Computed values

KAgF6 (#166), pressure: 3 GPa
functional: LDA
min. optical phonon freq. at Γ (imag. as negative): -76.63 cm-1
mean high-frequency relative permittivity: 3.693
n_avg (long-wavelength limit, mean over directions): 1.922

TiZrNi (#107)
functional: r2SCAN
density of states within about 0.2 eV of the Fermi energy: 1.119 states/eV per atom
average Fermi velocity: 2.391 10⁵ m/s
Drude ħω_p (rms average over x, y and z): 3.888 eV
Drude ħω_p (ab-plane component): 4.063 eV
intraband plasma energy for polarisation parallel to the c axis: 3.513 eV
direction-averaged ρλ: 10.80 10⁻¹⁶ Ω m²

In7SnBi2 (#2)
functional: r2SCAN+rVV10
Fermi-level density of states: 0.45 per eV per atom

BaNbP2O8 (#164), +3.38% shear, axes [0001] and [1-100]
functional: r2SCAN
remark: doubtful
shortest Ba–neighbor distance in the first coordination shell: 2.868 Å